At the r2SCAN with HSE06 band edges level, a VRh/CdZnTe2(110) Schottky contact (remark: this method failed its lab check) shows an E_c − E_F at the interface of 0.38 eV and an E_F − E_v at the interface of 1.09 eV.

According to SevenNet-l3i5 (machine-learned potential), Sn3Ba2O8 in C2/m (+1.5% equibiaxial strain in (001), other strain components zero) (remark: without LO-TO splitting) has a highest Γ-point phonon frequency of 566 cm^-1.

According to r2SCAN+U shifted to the HSE06 gap, MnN2O6 in Pa-3 has a direct absorption edge (α = 10 μm⁻¹) of 6.15 eV, a 589 nm absorption coefficient due to k-conserving transitions of 0.00 per μm and a η_max of an ideal 0.5 μm thick solar cell (direct transitions only) of 0.0 %.

According to DFT (PBEsol), Mo6SnSe8 Chevrel phase has a ΔE_f of -0.52 eV atom⁻¹.

At the DFT (r2SCAN) level, MoNb2Ta3 in P21/m shows a ΔE_f of -0.07 eV atom⁻¹.

According to r2SCAN+rVV10, KRb6O4 in P63mc has a J_s of 0.045 T and a Fermi-level spin polarization of -100 %.

According to DFT (r2SCAN), Au2Ag3Sr8 in Cmmm has a DOS(E_F) of 0.85 per eV per atom.

According to DFT (r2SCAN), ordered Mg0.5Cd0.5S in R3m has an E above hull of 20 meV per atom, an atomization energy per atom of 3.40 eV atom⁻¹ and a theoretical density of 3.47 g/cm3.

At the DFT (r2SCAN) level, Ce3ZnS6 in Cmc21 shows a worst-axis ρ_0λ of 928 ×10⁻¹⁶ Ω m² and a current spin polarisation P of 100 %.

At the DFT (r2SCAN) level, MoNb4Ti4 in I4/mmm shows a DOS(E_F) of 1.43 per eV per atom.

According to hybrid DFT (HSE06), SrBiPuO6 in P-31c has a computed min. direct gap of 2.87 eV.

According to DFT (r2SCAN), a neutral vacant Au site in L21 InAu2Tb (Au-rich limit) has a formation energy before relaxation of 0.99 eV.

According to r2SCAN+rVV10, Cs2SHCl in P4/nmm has an E above hull of 13 meV per atom, an atomization energy per atom of 3.16 eV atom⁻¹ and a theoretical density of 3.83 g/cm3.

At the r2SCAN shifted to the HSE06 gap level, BaThP2O8 in C2 shows a RI at 589 nm (almost normal to the bc plane) of 1.68, a refractive index n_b at 589 nm of 1.72 and a n (λ = 589 nm, E at 5° to c) of 1.73.

According to r2SCAN+rVV10, the (130) surface of HgSr2As2 in Cmc21 has a surface energy per unit area of 0.75 J m-2.

At the DFT (r2SCAN) level, BaSnF6 in Fm-3m shows a Fröhlich polaron constant α of conduction electrons of 5.98, a Fröhlich electron-phonon coupling parameter for holes of 26.8 and an average LO phonon energy of 34 meV.

According to DFT (r2SCAN), Sn2PtRuTa2 in I-42d has a frequency of the most intense IR-active phonon of 241 cm^-1, an intensity of the strongest IR band of 698 km/mol, a sum of infrared (IR) band intensities of 2605 km/mol and a maximum polar LO phonon wavenumber of 268 cm^-1.

At the r2SCAN+rVV10 level, Bi3La6As2Se in C2/m shows a ΔE_f of -1.64 eV atom⁻¹.

According to DFT (r2SCAN), Sc4MgZn3 in R-3m has an imaginary part of the interband dielectric function at 3 eV of 10 and an imaginary part of the interband dielectric function at 5 eV of 7.6.

At the DFT (r2SCAN) level, Al3B in R-3m shows a theoretical density of 2.83 g/cm3, an energy relative to the most stable decomposition products of 43 meV per atom, an atomization energy per atom of 4.22 eV atom⁻¹ and a Fermi-level density of states of 0.24 per eV per atom.

At the hybrid DFT (HSE06) level, ZnZrSb2 in Amm2 (remark: doubtful: it includes the strain energy of another functional's geometry) shows a ΔE_f of -0.43 eV atom⁻¹.

According to DFT (r2SCAN), Na3POS3 in Cmc21 has an average vibrational frequency of the sodium atoms of 156 cm^-1, an average vibrational frequency of the phosphorus atoms of 468 cm^-1, an average vibrational frequency of the oxygen atoms of 488 cm^-1 and an average vibrational frequency of the sulfur atoms of 225 cm^-1.

At the r2SCAN+SOC level, Ga2SrBa2As4 in C2/m (remark: The undoped crystal's own electrons and holes change the coefficient by 10 μV/K or more up to 10¹⁹ per cm³ at 300 K, up to 10²⁰ at 600 K and up to 10²⁰ at 900 K, and the second set's often at heavier doping and lower temperature too. Those values, of which some even have their sign reversed, hang on the gap, and on giving electrons and holes the same relaxation time. r2SCAN usually makes a gap too narrow. HSE06 gives these bands a gap of 0.44 eV) shows an intrinsic Seebeck coefficient along the direction of highest electrical conductivity at 300 K of -374 μV K⁻¹, an intrinsic Seebeck coefficient along the direction of highest electrical conductivity at 600 K of -239 μV K⁻¹, an intrinsic Seebeck coefficient along the direction of highest electrical conductivity at 900 K of -187 μV K⁻¹, a zero-doping Seebeck coefficient at 300 K in the second most conductive principal direction of 244 μV K⁻¹, a zero-doping Seebeck coefficient at 600 K in the second most conductive principal direction of 233 μV K⁻¹ and a zero-doping Seebeck coefficient at 900 K in the second most conductive principal direction of 228 μV K⁻¹.

At the DFT (r2SCAN) level, La4InBi in C2/c (remark: metallic, and in good metals electrons carry most of the heat) shows a B/G of 2.13, a v_l of 2.92 km s⁻¹, a transverse elastic wave velocity v_t of 1.57 km s⁻¹, a mean sound velocity v_m of 1.75 km s⁻¹, a Debye characteristic temperature of 161 K and a minimum lattice thermal conductivity of 0.32 W/(m K).

At the hybrid DFT (HSE06) level, NiPd2Te6 in P-31m shows a computed band gap with SOC of 0.00 eV.

According to DFT (r2SCAN), Ti4O3N in Pm-3m (remark: metallic, and in good metals electrons carry most of the heat) has a B/G of 2.09, a v_l of 8.33 km s⁻¹, a transverse elastic wave velocity v_t of 4.50 km s⁻¹, a mean sound velocity v_m of 5.02 km s⁻¹, a Debye characteristic temperature of 701 K and a minimum lattice thermal conductivity of 2.1 W/(m K).

At the DFT (r2SCAN) level, GaPtScSi in Cmc21 shows an absolute value of the nuclear quadrupole coupling constant of gallium of 10.6 MHz, a maximum gallium nuclear quadrupole resonance (NQR) frequency of 5.54 MHz and a silicon electric field gradient (V_zz) of 1.60 ×10²¹ V/m².

At the DFT (r2SCAN) level, CuRh in P4/nmm shows an absorptive part ε_2 of the interband dielectric function averaged from 800 to 2500 nm of 77.

At the DD-r2SCANH level, BeB2O4 in Pna21 shows a computed band-gap energy of 12.57 eV.

At the r2SCAN+rVV10 with HSE06 band edges level, RbLuO2(10-14) (R-3m) on RbTmS2(10-14) (R-3m) (remark: 4f levels left out) shows a VBO (RbLuO2 relative to RbTmS2) of -0.594 eV and a CBO (RbLuO2 relative to RbTmS2) of 1.39 eV.

At the r2SCAN+rVV10 level, Hf3Nb2Al3N in P63/mcm (partner: MgO(001)) shows a W_adh with MgO(001) (DFT, r²SCAN+rVV10) of 1.28 J m-2.

At the DFT (r2SCAN) level, TaBaTeO6 in P-31c shows a real part ε_1 of the complex permittivity for 633 nm light of 4.6 and an absorptive part ε_2 of the complex permittivity for 633 nm light of 0.04.